According to r2SCAN, orthorhombic LaNi$_{5}$As$_{2}$ in #71 has a saturation magnetization of 0.16 T and a spin polarisation P(E$_{F}$) of -27 %.
According to r²SCAN+U, BiCrF6 in R-3 has a saturation magnetization of 0.30 T.
According to r2SCAN, triclinic Hf$_{3}$V$_{4}$Fe$_{2}$ in #2 has a saturation magnetization of 0.013 T and a spin polarisation P(E$_{F}$) of 28 %.
According to r²SCAN+rVV10, trigonal KNpSnCl$_{6}$ in #163 has a saturation magnetization of 0.16 T.
At the r2SCAN level, rhombohedral Mg$_{2}$Co$_{3}$Zn in #166 shows a saturation magnetization of 0.59 T and a spin polarisation P(E$_{F}$) of -37 %.
According to r2SCAN, orthorhombic CoNi$_{3}$ in #59 has a saturation magnetization of 1.14 T and a spin polarisation P(E$_{F}$) of -73 %. When CoNi3 (Fm-3m) is measured, the saturation moment per atom is 0.9 μB (extrapolated to 0 K and infinite field, magnetic induction).
At the r²SCAN+rVV10 level, orthorhombic CsCe$_{2}$Te$_{6}$ in #38 shows a saturation magnetization of 0.021 T and a spin polarisation P(E$_{F}$) of 64 %.
At the r2SCAN level, tetragonal NiRh$_{14}$Al in #123 shows a saturation magnetization of 0.16 T and a spin polarisation P(E$_{F}$) of 4 %.
At the r²SCAN+rVV10 level, orthorhombic CsLiNpSe$_{3}$ in #63 shows a saturation magnetization of 0.20 T.
According to r2SCAN, monoclinic SrVOSe$_{2}$ in #12 has a saturation magnetization of 0.13 T and a spin polarisation P(E$_{F}$) of 80 %.
At the r²SCAN+U level, triclinic NiP$_{4}$O$_{11}$ in #2 shows a saturation magnetization of 0.12 T.
According to r2SCAN, rhombohedral La$_{4}$AgGa$_{2}$ in #166 has a saturation magnetization of 0.053 T and a spin polarisation P(E$_{F}$) of 15 %.